First-principles data

Rb4LiMn3Br12 [Im-3m] | r2SCAN+U+rVV10 | ΔE_hull: 22 meV per atom | density of states at the Fermi energy: 0.22 per eV per atom | unrenormalized Sommerfeld coefficient γ0: 10.2 mJ/(mol K²) | ρ: 4.14 g cm⁻³
Hf5Si4 [P41212, No. 92] | r2SCAN, harmonic | phonon entropy at 298 K calculated with r2SCAN: 264.6 J/(mol K) | max. phonon frequency at q = 0 (r2SCAN, without NAC): 414 cm^-1 | largest imaginary phonon frequency (r2SCAN, given as negative, 0 if none): 0 cm^-1 | lowest zone-center optical phonon frequency from r2SCAN (imaginary modes shown as negative): 64 cm^-1 | r²SCAN mean phonon frequency: 214 cm^-1 | E_ZPE (r2SCAN): 39.8 meV per atom
Fe2Ni2Ir [Cmcm, No. 63] | PET-OMat, harmonic, on a structure that the potential relaxed and DFT didn't | first phononic band gap edge ratio from a machine-learned interatomic potential (upper/lower, 1 when there is no gap): 1 | EZP (ML potential): 33.3 meV per atom | S_vib (298 K, MLIP): 156.5 J/(mol K)
TaMoFe4 [P-3m1, No. 164] | PBEsol+DMFT | electronic heat capacity coefficient: 43.212 mJ/(mol K²)
Zr4MoIr3 [I4/mmm] | PBEsol+DMFT | electronic heat capacity coefficient: 8.400 mJ/(mol K²)
La2Pd3AlSi4 [P-4m2, No. 115] | r2SCAN | ΔE_hull: 36 meV per atom | crystal binding energy relative to isolated atoms: 5.12 eV per atom | density of states at the Fermi energy: 0.35 per eV per atom | unrenormalized Sommerfeld coefficient γ0: 8.2 mJ/(mol K²) | ρ: 6.61 g cm⁻³
CaEu2TaO6 [P21/c, No. 14] | r2SCAN | ΔE_hull: 0.0 meV per atom | crystal binding energy relative to isolated atoms: 6.50 eV per atom | density of states at the Fermi energy: 1.04 per eV per atom | unrenormalized Sommerfeld coefficient γ0: 24.5 mJ/(mol K²) | ρ: 7.55 g cm⁻³ | formation enthalpy with spin-orbit coupling: -3.359 eV per atom
Ca2MgPd4Ge3 [P-4m2, No. 115] | r2SCAN | ΔE_hull: 42 meV per atom | crystal binding energy relative to isolated atoms: 4.12 eV per atom | density of states at the Fermi energy: 0.51 per eV per atom | unrenormalized Sommerfeld coefficient γ0: 11.9 mJ/(mol K²) | ρ: 6.53 g cm⁻³
Mg2TaO4 [Pnnm, No. 58] | PET-MAD, harmonic, at constant volume, on a structure that the potential relaxed and DFT didn't | MLIP harmonic CV(298 K): 130.9 J/(mol K)
InZr2SiN5 [C2/c] | PET-MAD, harmonic, on a structure that the potential relaxed and DFT didn't | first phononic band gap edge ratio from a machine-learned interatomic potential (upper/lower, 1 when there is no gap): 1.02 | EZP (ML potential): 76.9 meV per atom | S_vib (298 K, MLIP): 154.8 J/(mol K)
ScCrO4 [Fddd] | r2SCAN+U | ΔE_hull: 60 meV per atom | density of states at the Fermi energy: 0.08 per eV per atom | unrenormalized Sommerfeld coefficient γ0: 1.14 mJ/(mol K²) | ρ: 3.85 g cm⁻³
β-KBiSe2 | r2SCAN+rVV10 | heat capacity Cv at 50 K: 50.0 J/(mol K) | heat capacity Cv at 100 K: 81.2 J/(mol K) | heat capacity Cv at 200 K: 94.4 J/(mol K) | heat capacity Cv at 298 K: 97.2 J/(mol K) | heat capacity Cv at 600 K: 99.2 J/(mol K) | heat capacity Cv at 1000 K: 99.6 J/(mol K)
CrCo6Al5 [Cmmm, No. 65] | r2SCAN | ΔE_hull: 47 meV per atom | crystal binding energy relative to isolated atoms: 4.55 eV per atom | density of states at the Fermi energy: 0.47 per eV per atom | unrenormalized Sommerfeld coefficient γ0: 13.2 mJ/(mol K²) | ρ: 6.55 g cm⁻³
Sr5Ga2Al3Sn [P-6m2, No. 187] | r2SCAN | ΔE_hull: 0.0 meV per atom | crystal binding energy relative to isolated atoms: 3.13 eV per atom | density of states at the Fermi energy: 0.37 per eV per atom | unrenormalized Sommerfeld coefficient γ0: 9.6 mJ/(mol K²) | ρ: 4.18 g cm⁻³ | formation enthalpy with spin-orbit coupling: -0.520 eV per atom
Ti4CuAl3 [R3m, No. 160] | PBEsol+DMFT | electronic heat capacity coefficient: 14.776 mJ/(mol K²)
NiCu3 [Pmmm, No. 47] | r2SCAN | ΔE_hull: 29 meV per atom | crystal binding energy relative to isolated atoms: 4.06 eV per atom | density of states at the Fermi energy: 0.48 per eV per atom | unrenormalized Sommerfeld coefficient γ0: 4.52 mJ/(mol K²) | ρ: 9.30 g cm⁻³
ScNi2Zn4 [I4/mmm] | r2SCAN | ΔE_hull: 51 meV per atom | crystal binding energy relative to isolated atoms: 3.04 eV per atom | density of states at the Fermi energy: 0.44 per eV per atom | unrenormalized Sommerfeld coefficient γ0: 7.28 mJ/(mol K²) | ρ: 7.37 g cm⁻³
CePtSi2 [Cmcm, No. 63] | r2SCAN | ΔE_hull: 0.0 meV per atom | crystal binding energy relative to isolated atoms: 5.82 eV per atom | density of states at the Fermi energy: 0.68 per eV per atom | unrenormalized Sommerfeld coefficient γ0: 6.36 mJ/(mol K²) | ρ: 8.54 g cm⁻³ | formation enthalpy with spin-orbit coupling: -1.066 eV per atom; vs expt.: Sommerfeld coefficient 600 mJ/(mol K²)
Sr2RuPdN [P4/mmm, No. 123] | r2SCAN | ΔE_hull: 118 meV per atom | crystal binding energy relative to isolated atoms: 4.21 eV per atom | density of states at the Fermi energy: 0.58 per eV per atom | unrenormalized Sommerfeld coefficient γ0: 6.80 mJ/(mol K²) | ρ: 6.14 g cm⁻³
TiNiPtGa [I-4m2, No. 119] | r2SCAN | ΔE_hull: 13 meV per atom | crystal binding energy relative to isolated atoms: 5.19 eV per atom | density of states at the Fermi energy: 0.15 per eV per atom | unrenormalized Sommerfeld coefficient γ0: 1.44 mJ/(mol K²) | ρ: 11.13 g cm⁻³ | formation enthalpy with spin-orbit coupling: -0.724 eV per atom
Pt3ScO6 [Cmmm, No. 65] | r2SCAN | ΔE_hull: 108 meV per atom | crystal binding energy relative to isolated atoms: 5.14 eV per atom | density of states at the Fermi energy: 0.26 per eV per atom | unrenormalized Sommerfeld coefficient γ0: 6.1 mJ/(mol K²) | ρ: 10.35 g cm⁻³ | formation enthalpy with spin-orbit coupling: -1.334 eV per atom
antiperovskite Mg3BiN | r2SCAN, harmonic, at constant volume | lattice specific heat at 298 K in the harmonic approximation (r2SCAN): 109.5 J/(mol K)
Ba2MgSbO6 [R-3m, No. 166] | r2SCAN | ΔE_hull: 108 meV per atom | crystal binding energy relative to isolated atoms: 4.94 eV per atom | density of states at the Fermi energy: 0.44 per eV per atom | unrenormalized Sommerfeld coefficient γ0: 10.4 mJ/(mol K²) | ρ: 5.96 g cm⁻³ | formation enthalpy with spin-orbit coupling: -2.398 eV per atom
SrCu3O4 [Cmmm] | PBEsol+DMFT | electronic heat capacity coefficient: 25.440 mJ/(mol K²)
As2Se2S [C2/m, No. 12] | r2SCAN+rVV10 | phonon entropy Sph(50 K): 30.0 J/(mol K) | phonon entropy Sph(100 K): 75.5 J/(mol K) | phonon entropy Sph(200 K): 145.0 J/(mol K) | phonon entropy Sph(298 K): 191.0 J/(mol K) | phonon entropy Sph(600 K): 275.5 J/(mol K) | phonon entropy Sph(1000 K): 339.0 J/(mol K)
glassy Sn0.54In0.46Ox | r2SCAN+rVV10 (remark: a learned potential made the glass) | vibrational entropy (300 K): 2.50 k_B per atom | E_ZPE: 65.3 meV per atom
Al3NiPt [P3m1, No. 156] | PBEsol+DMFT | electronic heat capacity coefficient: 2.575 mJ/(mol K²)
LaRhC2 [P41] | r2SCAN | ΔE_hull: 0.0 meV per atom | crystal binding energy relative to isolated atoms: 6.60 eV per atom | density of states at the Fermi energy: 0.06 per eV per atom | unrenormalized Sommerfeld coefficient γ0: 0.60 mJ/(mol K²) | ρ: 7.27 g cm⁻³
TaCuGa2 [P4/mmm, No. 123] | r2SCAN | ΔE_hull: 41 meV per atom | crystal binding energy relative to isolated atoms: 4.58 eV per atom | density of states at the Fermi energy: 0.20 per eV per atom | unrenormalized Sommerfeld coefficient γ0: 1.84 mJ/(mol K²) | ρ: 10.95 g cm⁻³ | formation enthalpy with spin-orbit coupling: -0.197 eV per atom
TlYSe2 [R-3m, No. 166] | r2SCAN+rVV10 | heat capacity Cv at 50 K: 49.6 J/(mol K) | heat capacity Cv at 100 K: 79.2 J/(mol K) | heat capacity Cv at 200 K: 93.6 J/(mol K) | heat capacity Cv at 298 K: 96.8 J/(mol K) | heat capacity Cv at 600 K: 99.2 J/(mol K) | heat capacity Cv at 1000 K: 99.6 J/(mol K)
Mo3NiPt2 [Pmma, No. 51] | PBEsol, quasi-harmonic to first order, at constant pressure, with the electrons' part, if any | heat capacity at constant pressure at 300 K by PBEsol: 145.8 J/(mol K)
Mo3Co3Cu [R3m], at 8 GPa | PBEsol+DMFT | electronic heat capacity coefficient: 26.775 mJ/(mol K²)